Computed values

CsKZrF6 [P312], -4.5% biaxial strain in the (10-10) plane
functional: r²SCAN
softest optical mode frequency at q = 0 (negative if unstable): -27.06 cm⁻¹
direction-averaged optical dielectric constant: 1.923
long-wavelength index of refraction (isotropic average): 1.387

trigonal TlHgFeF6 [P-31c, No. 163]
functional: r2SCAN+U
mean atoms-in-molecules (AIM) charge on Tl: 0.94 e
mean atoms-in-molecules (AIM) charge on Hg: 1.34 e
mean atoms-in-molecules (AIM) charge on Fe: 2.13 e
mean atoms-in-molecules (AIM) charge on F: -0.74 e